When TlCu3Se2 [C2/m, no. 12] is calculated with r²SCAN, the nearest neighbours (Cu–Se) is 2.38 Å and the nearest neighbours (Tl–Se) is 3.28 Å.
When the (001) surface of Sc4O [Cmce, no. 64] (top layer a half-occupied layer of O, then Sc) is calculated with r²SCAN, the work function is 3.72 eV.
When YRhPdSi2 [I-4m2] is calculated with r²SCAN, the shear modulus is 69.4 GPa, the Young's modulus is 180 GPa, the Poisson ratio is 0.30, the density is 7.12 g/cm³, the hydrostatic bulk modulus is 149 GPa and the universal anisotropy index is 0.25.
When the (010) surface of ordered Cd0.5Zn0.5As2 [P21/c, no. 14] is calculated with r²SCAN, the surface energy is 0.52 J/m².
We ran SevenNet-l3i5 (machine-learned potential) on Au3Ag2 [C2/m, no. 12] ((001) in-plane biaxial strain of +2.4%, no out-of-plane cell relaxation) and found that its lowest optical phonon at the zone centre (negative if imaginary) is 49.54 cm⁻¹.
We ran r²SCAN+rVV10 with HSE06 band edges on a Nb3Sn(100) contact on YN(100) (remark: this method failed a lab check: a barrier's change between two metals on one substrate) and found that its electron barrier is -0.21 eV and its hole barrier is 1.28 eV.
We ran r²SCAN on BaFeTeO6 [C2] and found that its free path beyond which half of the heat is carried at 300 K by the Boltzmann equation in r2SCAN is 23.2 nm and its share of the heat-carrying phonons' scattering that is by four-phonon collisions at 300 K by the Boltzmann equation in r2SCAN is 5.0 %.
When O vacancy in monoclinic HfO2 [P21/c] is calculated with HSE06 (remark: another spin is within 0.1 eV), the net spin moment (charge -2) is 2 μB.
When ZrGeO4 [I41/a] is calculated with G0W0 with spin-orbit coupling, the calculated band gap is 6.39 eV.
We ran PBEsol on ZrNbGe [P4/nmm, no. 129] and found that its volume is 18.2 Å³ per atom.
We ran PBEsol+DMFT on WMn2Ga [P4/mmm, no. 123] and found that its calculated band gap is 0.00 eV.
We ran r²SCAN+rVV10 on C18H22NiO14 [P-1] and found that its energy of formation is -0.62 eV per atom.
We ran r²SCAN on Fe2Pd5 [C2/c, no. 15] and found that its volume is 14.4 Å³ per atom.
When Sc3Se2SF3 [R32] is calculated with r²SCAN, the density is 4.611 g/cm³, the mean distance to the nearest neighbour is 2.374 Å, the lattice constant a is 6.486 Å, the lattice constant c is 11.33 Å and the mean distance from the Sc site to its 3 nearest neighbours is 2.162 Å.
We ran r²SCAN+rVV10 with HSE06 band edges on a CuCrO2(1-102)/MgF2(100) stack and found that its valence offset (film less substrate) is 5.25 eV and its conduction offset (film less substrate) is -1.12 eV.
When Pt(001) deposited on Ga2O3(11−20) (corundum structure) is calculated with r²SCAN+rVV10 (remark: this method failed a lab check: a work of adhesion's change between two substrates), the work of separation is 1.42 J/m², the work of adhesion (at most twice the metal's surface energy) is 1.42 J/m² and the contact angle is 116 degrees.